Calculated properties

formula	space group	case	method	remark	result
Sn2Ru	I4/mcm	-	r2SCAN+D3(BJ)	-	formation energy -0.1 eV atom⁻¹
AlPSiS	P3m1	-	RPA@r2SCAN	-	formation energy -0.7 eV atom⁻¹
GaZnZr	Pnma	-	r2SCAN	-	formation energy -0.6 eV atom⁻¹
VMo2W3	P4/mmm	on the lattice of VNb2W3	MACE-MPA-0 (machine-learned potential)	without LO-TO splitting	highest optical phonon frequency at Γ 257 cm^-1